First-principles data

According to r2SCAN+rVV10, Er11Ga2Si10 (space group #71) has a unit cell volume of 948.1 Å³ and a number of atoms in the cell of 46.

According to r2SCAN, Mg2ZrAu (space group #26) has a unit cell volume (Z = 18) of 1452 Å³.

According to HSE06, CaAgGa3 (space group #119) has a unit cell volume (Z = 2) of 202.2 Å³ and a volume per atom of 20.22 Å³.

At the r2SCAN level, La5Cu4Zn (space group #123) shows a unit cell volume of 246.9 Å³, a number of formula units Z of 1 and a volume per atom of 24.69 Å³.

At the MACE-MPA-0 (machine-learned potential) level, Sc4P3Bi (space group #221) shows a unit cell volume (8 atoms) of 167.4 Å³.

At the HSE06 level, Co3PtNi2 (space group #156) (remark: doubtful: the cell isn't fully relaxed) shows a unit cell volume (Z = 1) of 76.69 Å³.

At the r2SCAN+rVV10 level, VO(AsO4) (vanadyl arsenate) (space group #129) shows a unit cell volume (Z = 2) of 170.7 Å³.

At the rev-vdW-DF2 level, InSiTe3 (space group #162) shows a unit cell volume (Z = 2) of 311.9 Å³.

According to SCAN, NaTaF6 (space group Fm-3m) has a unit cell volume (32 atoms) of 570.2 Å³.

At the r2SCAN level, NbNiPt (space group P42nm) shows a unit cell volume of 175.9 Å³ and a number of atoms in the cell of 12.

At the PBEsol level, MnZnO2 (space group #115) shows a unit cell volume of 49.41 Å³, a number of formula units Z of 1 and a volume per atom of 12.35 Å³.

According to LAK, Ga3Al2InN6 (space group #157) has a unit cell volume (12 atoms) of 143.0 Å³.

At the r2SCAN level, ZrRuPtIn (space group #119) shows a unit cell volume of 138.0 Å³ and a number of formula units Z of 2.

According to PBE+D3(BJ), Cd2AsBr (space group #160) has a unit cell volume (hexagonal axes, 12 atoms) of 369.7 Å³ and a volume per atom of 30.81 Å³.

At the PBEsol level, SnPbZrNbO6 (space group #44) shows a unit cell volume (Z = 2) of 277.5 Å³.

According to PET-MAD-S 1.6 (machine-learned potential), HfGe3Si2N8 (space group #5) has a unit cell volume of 312.4 Å³ and a number of atoms in the cell of 28.